DFT results

Calculations on the monoclinic Ir-Ga compound IrGa (1 0 -1) surface (space group C2/m, monoclinic) with r2SCAN yield an E_vac − EF of 4.79 eV. With r2SCAN, we obtain for the (1 0 1) facet of orthorhombic YRh3Si2 (yttrium rhodium silicide) (space group Imma, orthorhombic) (top layer 2 Si, then YRh2) an E_vac − EF of 4.50 eV. With PBEsol, we obtain for the monoclinic Pd-In-Al compound Pd8InAl2 (1 0 0) surface (space group C2/m, monoclinic) (6.4 Å slab) an E_vac − EF of 4.68 eV. Calculations on the cubic Ru-Fe-Al compound RuFeAl2 (1 1 0) surface (space group Fm-3m, cubic) (4.1 Å slab) with PBEsol+SOC yield an E_vac − EF of 4.57 eV. With r2SCAN, we obtain for the cubic U-Ni-Sn compound UNi4Sn (1 0 0) surface (space group F-43m, cubic) (top layer half a layer of U, then 2 Ni) an E_vac − EF of 3.44 eV. With r2SCAN, we obtain for the orthorhombic Y-Fe-Al compound YFeAl4 (0 0 1) surface (space group Pmma, orthorhombic) (13.3 Å slab) an E_vac − EF of 3.63 eV. Calculations on the tungsten aluminum boride MAB phase (1 1 0) surface (top layer Al, then W) with r2SCAN yield an E_vac − EF of 4.44 eV. With r2SCAN, we obtain for the (100) surface of Au3InBi2 (space group Cmcm) an E_vac − EF of 4.28 eV.